DFT results

With r²SCAN, we obtain for Gd₂GeO₅ in No. 14 a unit cell volume of 437.1 Å³ and a number of formula units Z of 4. With SevenNet-l3i5 (machine-learned potential), we obtain for GeSi₂C₂Sn in No. 44 a unit cell volume of 181.0 Å³ and a number of formula units Z of 2. Calculations on ScRhCuAl in No. 216 with PET-OMAD-S (machine-learned potential) yield a conventional cell volume (Z = 4) of 233.6 Å³. Calculations on RaCuN in No. 131 with r2SCAN+rVV10 yield a cell volume V of 123.0 Å³ and a number of atoms in the cell of 6. Calculations on K₃NbWO₇ in No. 11 with r2SCAN+rVV10 yield a unit-cell volume of 371.8 Å³ and a number of formula units Z of 2. Calculations on YZrN₂ in No. 123 with OFR2 yield a cell volume V (4 atoms) of 51.99 Å³ and a volume per atom of 13.00 Å³. With r²SCAN, we obtain for Sc₅Si₃ in No. 193 a unit cell volume of 314.4 Å³ and a number of formula units Z of 2. With r2SCAN+U, we obtain for aluminum orthovanadate (AlVO₄) in No. 35 a unit cell volume (Z = 2) of 112.8 Å³. With r²SCAN, we obtain for TiCuAg in No. 194 a unit cell volume of 89.34 Å³ and a number of atoms in the cell of 6. Calculations on Na₅Al₃F₁₄ in No. 128 with vdW-DF3-opt2 yield a unit cell volume of 511.3 Å³ and a number of formula units Z of 2. With r²SCAN, we obtain for ZnAl2GeO6 in R3 a cell volume (hexagonal axes) of 272.4 Å³ and a number of atoms in the cell of 30. Calculations on HfNbCN in No. 5 with r2SCAN+D3(BJ) yield a unit cell volume (Z = 8) of 365.1 Å³. Calculations on PbSiCSn in No. 156 with MACE-MPA-0 (machine-learned potential) yield a conventional cell volume of 170.9 Å³, a number of atoms in the cell of 8 and a volume per atom of 21.36 Å³. Calculations on MgAl2GeSb4 in I-4 with r2SCAN+rVV10 yield a conventional cell volume (Z = 2) of 481.3 Å³. With r²SCAN, we obtain for Rb₂BaS₂ in No. 164 a volume of the unit cell (Z = 1) of 177.7 Å³. With PBEsol, we obtain for GaAl3O6 in R3 a unit-cell volume (hexagonal axes, 30 atoms) of 265.3 Å³. Calculations on ordered Hg₀.₅Zn₁.₅Al in No. 194 with r²SCAN yield a volume of the conventional unit cell (12 atoms) of 198.5 Å³. With r²SCAN, we obtain for V₃Ga₃Al₂ in No. 47 a unit cell volume (Z = 1) of 113.1 Å³. With HSE06, we obtain for Hf₂NbGa₂ in No. 127 a unit cell volume (10 atoms) of 184.3 Å³. Calculations on ZrTaGe₂ in No. 123 with PW91 yield a cell volume V (4 atoms) of 76.79 Å³. With r²SCAN, we obtain for inverse perovskite LiSrF₃ a unit-cell volume (5 atoms) of 55.50 Å³. With MACE-MPA-0 (machine-learned potential), we obtain for 19H-silicon carbide a unit cell volume (Z = 19) of 401.8 Å³. Calculations on CoSnN₂ in No. 156 with PET-OMat-S (machine-learned potential) yield a conventional cell volume of 52.36 Å³, a number of formula units Z of 1 and a volume per atom of 13.09 Å³. Calculations on NaMg2GaS4 in I-4 with r²SCAN yield a unit cell volume (16 atoms) of 367.5 Å³. Calculations on HfSnS₄ in No. 156 with PBE+D3(BJ) yield a volume of the unit cell (6 atoms) of 133.4 Å³. With r2SCAN+D3(BJ)-ATM, we obtain for NbSiC2 in Pmn21 a unit cell volume of 96.69 Å³ and a number of atoms in the cell of 8. With PBE, we obtain for Mn₃Fe₉B₂P₄ in No. 189 a unit cell volume (Z = 1) of 193.1 Å³. With mBEEF, we obtain for Ti₃Ge in No. 63 a volume of the unit cell of 253.9 Å³ and a number of atoms in the cell of 16. Calculations on SrMg8Ag4 in I4/mmm with r²SCAN yield a unit cell volume of 560.0 Å³, a number of formula units Z of 2 and a volume per atom of 21.54 Å³. With r²SCAN, we obtain for Hf₈Ti₂₅Si₁₅ in No. 97 a unit cell volume (Z = 2) of 1573 Å³. Calculations on LaCu₂Si in No. 166 with PBEsol yield a cell volume V (hexagonal axes) of 215.3 Å³ and a number of formula units Z of 3. Calculations on Ni₃AgAl₆ in No. 164 with PBEsol yield a volume of the unit cell (20 atoms) of 288.5 Å³.